Computed values

Formula; Space group; System; Method; Result
rhombohedral MoNi4; R-3m, #166; -; BEEF-vdW; net moment 0.36 μB per atom
delafossite CuRhO2; -; (10-11) surface, outermost layer half a layer of Cu, subsurface O; r²SCAN; work function 5.63 eV
PdAl2; Fm-3m; +4.5% shear strain between [110] and [001]; TM; "density of states within about 0.2 eV of the Fermi level 0.386 states/eV per atom; mean Fermi velocity 10.38 10⁵ m/s; energy relative to the unstrained cell 3.351 meV/atom; shear stress 1.553 GPa"
orthorhombic La4Bi3As; Cmmm, #65; -; r²SCAN+rVV10; "wavelength (dip in reflectance) 610 nm; reflectance (dip in reflectance) 33 %"
cubic ordered Cs0.25Na0.75PaO3; Im-3, #204; -; r²SCAN; "field gradient's asymmetry (Pa) 0.00; field gradient Vzz (O) -0.35 ×10²¹ V/m²; field gradient's asymmetry (O) 0.53; quadrupole coupling size (O) 0.218 MHz; highest NQR line (O) 0.062 MHz"
La4RuSe2S; P2/m; -; r²SCAN+rVV10; resistivity times mean free path along worst axis 36.6 ×10⁻¹⁶ Ω m²
tetragonal ordered Ga0.5Al0.5Sb; P-4m2, #115; holes; HSE06 + SOC; "Seebeck coefficient at 600 K (doping 1e+18 per cm³) 507 μV/K; Seebeck coefficient at 600 K (doping 1e+19 per cm³) 312 μV/K; Seebeck coefficient at 600 K (doping 1e+20 per cm³) 141 μV/K; Seebeck coefficient at 600 K (doping 1e+21 per cm³) 53 μV/K"
cubic ordered GaSb0.25As0.75; P-43m, #215; -; r²SCAN+rVV10 and r²SCAN; "electron Frohlich coupling 0.039; electron polaron binding 1.3 meV; electron polaron mass 0.042 m_e; hole Frohlich coupling 0.108; hole polaron binding 3.6 meV; hole polaron mass 0.36 m_e"